First-principles data

| crystal | space group | method | remark | result |
|---|---|---|---|---|
| MoSb₁₄O₂₄ | No. 1 | r²SCANh | - | volume of the conventional unit cell (39 atoms) 710.6 Å³; volume per atom 18.22 Å³ |
| W2VSnS8 | Imm2 | r²SCAN+D3(BJ) | - | volume of the conventional unit cell (Z = 2) 455.0 Å³; volume per atom 18.96 Å³ |
| Ti₂Co₂Ag | No. 127 | r²SCAN+rVV10 | - | volume of the conventional unit cell 136.2 Å³; number of formula units Z 2; volume per atom 13.62 Å³ |
| LuBi₂O₄Cl | No. 123 | MACE-MPA-0 (machine-learned potential) | - | volume of the conventional unit cell 134.9 Å³; number of formula units Z 1; volume per atom 16.86 Å³ |
| Zn₃GaAlSe₆ | No. 160 | HISS | - | volume of the conventional unit cell (hexagonal axes, 33 atoms) 742.1 Å³ |
| SrPbFeBiO₆ | No. 216 | HSE | not the ground state; doubtful | volume of the conventional unit cell 532.2 Å³; number of formula units Z 4 |
| fcc Sr | - | r²SCAN | - | volume of the conventional unit cell (4 atoms) 227.0 Å³ |
| PbAl₂ZrO₆ | No. 123 | GGA-PBEsol | - | volume of the conventional unit cell 101.0 Å³; number of formula units Z 1 |
| BC₁₈OF₁₅ | No. 2 | r²SCAN+rVV10 | - | volume of the conventional unit cell 808.5 Å³; number of atoms in the cell 70 |
| alpha-Ti | - | GFN1-xTB (tight binding) | - | volume of the conventional unit cell 36.52 Å³; number of atoms in the cell 2; volume per atom 18.26 Å³ |
| BaAu₂In | No. 62 | r²SCAN | - | volume of the conventional unit cell 429.9 Å³; number of atoms in the cell 16; volume per atom 26.87 Å³ |
| Li₂BaCaSbAs | No. 12 | MACE-MPA-0 (machine-learned potential) | - | volume of the conventional unit cell 619.5 Å³; number of formula units Z 4 |
| Pb₂VO₄ | No. 139 | r²SCAN | - | volume of the conventional unit cell (Z = 2) 189.3 Å³; volume per atom 13.52 Å³ |
| datolite-type GdGeBO₅ | - | r²SCAN | - | volume of the conventional unit cell (32 atoms) 367.4 Å³ |
| Mo | No. 194 | r²SCAN-L | - | volume of the conventional unit cell (2 atoms) 32.29 Å³ |
| KNaCs₂Se₂ | No. 99 | HSE | - | volume of the conventional unit cell 247.4 Å³; number of atoms in the cell 6 |
| α-MnS | No. 225 | GGA-PBEsol | - | volume of the conventional unit cell 124.9 Å³; number of formula units Z 4 |
| Mg₂CdO₃ | No. 164 | DFT-LDA | - | volume of the conventional unit cell 61.12 Å³; number of formula units Z 1 |
| KTlI₂ | No. 38 | r²SCAN+rVV10 | - | volume of the conventional unit cell 313.5 Å³; number of formula units Z 2 |
| AsSbSe2Te | R3m | optB88-vdW | - | volume of the conventional unit cell (hexagonal axes) 409.8 Å³; number of formula units Z 3; volume per atom 27.32 Å³ |
| TiReAl₂ | No. 225 | r²SCAN | - | volume of the conventional unit cell (16 atoms) 236.5 Å³; volume per atom 14.78 Å³ |
| RbBiHgTe3 | Cmcm | r²SCAN+rVV10 | - | volume of the conventional unit cell (Z = 4) 848.2 Å³ |
| YSi₂VO₈ | No. 119 | DFT-LDA | - | volume of the conventional unit cell 246.7 Å³; number of atoms in the cell 24 |
| KGaGe₂O₆ | No. 20 | r²SCAN | - | volume of the conventional unit cell (Z = 4) 654.0 Å³ |